Simulation summary

| Formula | Space group | Theory | Result |
|---|---|---|---|
| Sn4Si4C5Ge3 | Pm | r2SCAN | volume of the conventional unit cell 271.7 Å³; number of atoms in the cell 16 |
| B8HfV3 | P6/mmm | TM | cell volume 98.60 Å³; number of formula units Z 1 |
| CoMnNiPd | Pmm2 | PBEsol | cell volume 48.77 Å³; number of atoms in the cell 4 |
| B4Nb3 | Immm | r2SCAN | volume of the unit cell 146.4 Å³; number of formula units Z 2 |
| O2SnZn | Pmm2 | rev-vdW-DF2 | unit cell volume 270.9 Å³; number of formula units Z 4 |
| Al2LaO6Y | P-3m1 | PBEsol | volume of the unit cell 125.0 Å³; number of atoms in the cell 10 |
| Mg2O4Si | R-3 | r2SCAN | cell volume V (hexagonal axes, Z = 18) 1567 Å³ |
| θ-Al2Cu | I4/mcm | r2SCAN | unit cell volume (Z = 4) 172.8 Å³ |
| half-Heusler IrSbTi | - | r2SCAN | conventional cell volume 231.4 Å³; number of formula units Z 4 |
| Cl6LiVW | R3 | r2SCAN+U | unit cell volume (hexagonal axes) 579.4 Å³; number of atoms in the cell 27 |
| Mg4STe3 | Pm-3m | PBEsol | conventional cell volume (8 atoms) 190.9 Å³ |
| Li2GeWN4 | Pmn21 | r2SCAN | unit cell volume (16 atoms) 187.5 Å³; volume per atom 11.72 Å³ |
| Mn2Mo3O8 | P6_3mc | r2SCAN+U | unit cell volume 300.0 Å³; number of formula units Z 2 |
| Ag2SnTe3 | Cmc2_1 | PBEsol | cell volume 778.2 Å³; number of formula units Z 4 |
| B3CrNi | Cmcm | r2SCAN | unit cell volume 156.4 Å³; number of formula units Z 4; volume per atom 7.820 Å³ |
| CrMoO4 | I4_1md | r2SCAN+U | unit-cell volume (24 atoms) 254.4 Å³; volume per atom 10.60 Å³ |